First-principles data

When CoPtAl2 in P21 is calculated with HSE06 hybrid DFT (remark: another spin order may be lower), the total spin moment is 1.11 μB per formula unit.
When Ag$_{3}$SbO$_{4}$ in C222$_{1}$ is calculated with r2SCAN+rVV10, the total magnetization per formula unit is 0.00 Bohr magnetons.
When KAu$_{3}$In$_{4}$ in P4/mmm is calculated with r2SCAN meta-GGA, the total spin moment is 0.00 μB per formula unit.
We ran PBE+U on CaZnFe4O8 in R3m and found that its total magnetization per formula unit is 10.00 Bohr magnetons.
We ran HSE12s on FePt$_{2}$Mn in Cmmm (remark: other calculations of this phase find no net moment) and found that its net moment is 8.61 μB/formula unit.
When Ba2IrO3 in Immm is calculated with r2SCAN meta-GGA, the total magnetic moment is 0.00 μB/formula unit.
When Y$_{3}$P in P6$_{3}$/mmc is calculated with DFT (PBEsol) (remark: the magnetic order is undecided), the total magnetic moment is 0.97 μB/formula unit.
When CaCu$_{2}$SiS$_{4}$ in I-42m is calculated with HSE06 hybrid DFT, the magnetic moment per formula unit is 0.00 μB.
We ran DFT (PBEsol) on IrRh2Fe3Co2 in Fmmm (remark: another spin order may be lower) and found that its net magnetic moment is 10.24 μB/formula unit.
We ran DFT (PBEsol) on Pt$_{4}$VSi$_{3}$ in Pm (remark: another spin order may be lower) and found that its total spin moment per formula unit is 1.76 μB.
We ran r2SCAN meta-GGA on Li60Ta11VO60 in C2/m and found that its total magnetic moment is 0.00 μB per formula unit.
We ran DFT (PBEsol) on YBaCuFeO5 in P4mm (remark: not the ground state) and found that its net moment per formula unit is 4.35 μB.
We ran AM05+SOC on MnFe$_{2}$Sn in P4/mmm and found that its net magnetic moment is 1.28 μB/formula unit.
When MgV2O5 in Cmcm is calculated with r2SCAN+D3(BJ) (remark: other calculations of this phase find no net moment), the magnetic moment is 2.0 μB per formula unit.
When AgCu7Ga8O16 in P1 is calculated with r2SCAN meta-GGA, the magnetic moment is 0.00 μB per formula unit.
We ran r2SCAN+rVV10 on YIF$_{8}$ in P2$_{1}$ and found that its magnetic moment is 0.00 μB per formula unit.
We ran r2SCAN+rVV10 on BaCr$_{2}$Sb$_{2}$ in I4/mmm and found that its total magnetic moment is 0.00 μB/formula unit.
When TeI$_{2}$ (tellurium diiodide) in C2/m is calculated with r2SCAN+rVV10, the total magnetic moment is 0.00 μB per formula unit.
When TaNbN3 in Pmmn is calculated with r2SCAN meta-GGA, the magnetic moment is 0.00 μB/formula unit.
We ran r2SCAN+rVV10 on Mg$_{2}$ZnS$_{3}$ in Cc and found that its magnetic moment is 0.00 μB/formula unit.
We ran r2SCAN+rVV10 on rhombohedral nickel selenide (remark: the magnetic order is undecided) and found that its net magnetic moment is 0.00 μB per formula unit.
We ran r2SCAN meta-GGA on YHf3N5 in C2/m and found that its total magnetic moment per formula unit is 0.00 μB.
We ran r2SCAN meta-GGA on Sc$_{2}$ZnGa$_{5}$ in P4/mmm and found that its magnetic moment is 0.00 μB/formula unit.
When Al$_{3}$AsO$_{6}$ in P-3 is calculated with r2SCAN+rVV10, the M$_{tot}$ is 0.00 μB per formula unit.